Calculated properties

When Sn2ZrHfO6 (tin zirconium hafnium oxide) (Pmm2) is calculated with MACE-MPA-0 (machine-learned potential), the unit-cell volume is 149.7 Å³ and the number of formula units Z is 1.
When Ca2TaO4 (calcium tantalum oxide) (I4/mmm) is calculated with r²SCAN, the unit-cell volume (Z = 2) is 188.4 Å³ and the volume per atom is 13.46 Å³.
We ran MACE-MPA-0 (machine-learned potential) on AgSbOS (P3m1) and found that its unit-cell volume is 236.3 Å³ and its number of atoms in the cell is 12.
When LiMn2Si (lithium manganese silicide) (F-43m) is calculated with r²SCAN, the unit-cell volume (Z = 4) is 202.6 Å³.
When SnSiO4 (I41md) is calculated with GGA-PBE, the unit-cell volume is 248.5 Å³, the number of formula units Z is 4 and the volume per atom is 10.35 Å³.
We ran r²SCAN on HfTi3Ir4GeSb3 (P-43m) and found that its unit-cell volume (Z = 1) is 230.3 Å³ and its volume per atom is 19.19 Å³.
When RbLa2AsS2 (P-3m1) is calculated with r2SCAN+rVV10, the unit-cell volume is 180.8 Å³ and the number of formula units Z is 1.
When SnSe (P3m1) is calculated with DFT-LDA (remark: doubtful: it relaxed to a cell whose proportions differ from the given one's by over 8%), the unit-cell volume is 54.02 Å³ and the number of atoms in the cell is 2.
When Heusler LiRhGa2 is calculated with GGA-PBEsol, the unit-cell volume is 213.9 Å³ and the number of formula units Z is 4.
We ran r²SCAN on RbNa3HF3 (Pm-3m) and found that its unit-cell volume is 131.8 Å³, its number of atoms in the cell is 8 and its volume per atom is 16.47 Å³.
When Ni3Pd13Te2 (nickel palladium telluride) (C2/m) is calculated with GGA-PBEsol, the unit-cell volume is 527.4 Å³ and the number of atoms in the cell is 36.
We ran HSE on Cd2Ge2As3P (C2) and found that its unit-cell volume (16 atoms) is 393.0 Å³.